Within r2SCAN, Al1 Ga3 Pd2 Sc2 [Cm] is found to have a gallium 4p occupation number per atom of 2.4, an occupied Ga 4p band center relative to the Fermi level of -3.08 eV, an aluminum 3p occupation number per atom of 2.3 and an occupied Al 3p band center relative to the Fermi level of -3.15 eV.
Within r2SCAN, Ge2 Sc1 Zr2 [P4/mbm] is found to have a germanium 4p occupation number per atom of 3.1 and an occupied Ge 4p band center relative to the Fermi level of -2.86 eV.
Within r²SCAN+rVV10, Br6 Cs2 Rb1 Sb1 [P21/c] is found to have a cesium 5p occupation number per atom of 6.0, a Cs 5p-band center vs. VBM (occupied states) of -7.17 eV, a rubidium 4p occupation number per atom of 6.0, a Rb 4p-band center vs. VBM (occupied states) of -9.82 eV, an antimony 5s occupation number per atom of 2.0 and a Sb 5s-band center vs. VBM (occupied states) of -7.31 eV.
Within r2SCAN, Ga2 Sc3 Y1 [Immm] is found to have an yttrium 4d occupation number per atom of 2.1, an occupied Y 4d band center relative to the Fermi level of -1.60 eV, a scandium 3d occupation number per atom of 1.7, an occupied Sc 3d band center relative to the Fermi level of -1.17 eV, a gallium 4s occupation number per atom of 1.2 and an occupied Ga 4s band center relative to the Fermi level of -6.38 eV.
Ag1 O8 Re2 Tl1 [C2/m] was studied in r²SCAN+rVV10, where its rhenium 5d occupation number per atom equals 3.9, its Re 5d-band center vs. VBM (occupied states) equals -5.37 eV, its oxygen 2p occupation number per atom equals 4.7 and its O 2p-band center vs. VBM (occupied states) equals -3.22 eV.
Ba5 Ga2 Ge1 [I4/mcm] was studied in r2SCAN, where its germanium 4s occupation number per atom equals 1.8, its occupied Ge 4s band center relative to the Fermi level equals -7.22 eV, its germanium 4p occupation number per atom equals 4.3 and its occupied Ge 4p band center relative to the Fermi level equals -1.02 eV.
ZnMn2O4 [I41/amd] was studied in r²SCAN+U, where its zinc 3d occupation number per atom equals 9.9, its Zn 3d-band center vs. VBM (occupied states) equals -5.29 eV, its manganese 3d occupation number per atom equals 4.9, its Mn 3d-band center vs. VBM (occupied states) equals -3.71 eV, its oxygen 2p occupation number per atom equals 5.2 and its O 2p-band center vs. VBM (occupied states) equals -3.79 eV.
Ca1 Ge1 O3 [C2/c] was studied in r2SCAN, where its germanium 4s occupation number per atom equals 0.6, its Ge 4s-band center vs. VBM (occupied states) equals -6.99 eV, its germanium 4p occupation number per atom equals 1.0, its Ge 4p-band center vs. VBM (occupied states) equals -3.78 eV, its oxygen 2p occupation number per atom equals 5.1 and its O 2p-band center vs. VBM (occupied states) equals -2.08 eV.
Cs5 Pa1 S5 [C2] was studied in r²SCAN+rVV10, where its cesium 5p occupation number per atom equals 6.0, its Cs 5p-band center vs. VBM (occupied states) equals -8.13 eV, its protactinium 6d occupation number per atom equals 2.8, its protactinium 5f occupation number per atom equals 1.6, its Pa 5f-band center vs. VBM (occupied states) equals -0.73 eV and its sulfur 3p occupation number per atom equals 4.9.
MnPd5In4 [P4/mmm] was studied in r2SCAN, where its manganese 3d occupation number per atom equals 5.4, its occupied Mn 3d band center relative to the Fermi level equals -3.20 eV, its palladium 4d occupation number per atom equals 9.4, its occupied Pd 4d band center relative to the Fermi level equals -3.33 eV, its indium 5s occupation number per atom equals 1.0 and its occupied In 5s band center relative to the Fermi level equals -6.75 eV.
Sr3In2Sn4 [C2/m] was studied in r2SCAN, where its tin 5p occupation number per atom equals 3.3 and its occupied Sn 5p band center relative to the Fermi level equals -2.35 eV.
Nb2 O17 Zr6 [C2] was studied in r2SCAN, where its zirconium 4d occupation number per atom equals 1.7, its Zr 4d-band center vs. VBM (occupied states) equals -3.53 eV, its niobium 4d occupation number per atom equals 2.4, its Nb 4d-band center vs. VBM (occupied states) equals -4.16 eV, its oxygen 2p occupation number per atom equals 4.9 and its O 2p-band center vs. VBM (occupied states) equals -2.59 eV.
Within r2SCAN, Mg3In5 [Cm] is found to have an indium 5s occupation number per atom of 1.4, an occupied In 5s band center relative to the Fermi level of -5.16 eV, an indium 5p occupation number per atom of 2.4 and an occupied In 5p band center relative to the Fermi level of -3.12 eV.
Mo2Mn4Zn3C3 [C2/c] was studied in r2SCAN, where its carbon 2p occupation number per atom equals 3.4 and its occupied C 2p band center relative to the Fermi level equals -5.05 eV.
Hf2C [Pnma] was studied in r2SCAN, where its hafnium 5d occupation number per atom equals 2.9, its occupied Hf 5d band center relative to the Fermi level equals -2.27 eV, its carbon 2p occupation number per atom equals 3.4 and its occupied C 2p band center relative to the Fermi level equals -3.44 eV.
YRuP [P-62m] was studied in r2SCAN, where its yttrium 4d occupation number per atom equals 2.2, its occupied Y 4d band center relative to the Fermi level equals -3.26 eV, its ruthenium 4d occupation number per atom equals 7.4, its occupied Ru 4d band center relative to the Fermi level equals -2.39 eV, its phosphorus 3p occupation number per atom equals 3.6 and its occupied P 3p band center relative to the Fermi level equals -4.26 eV.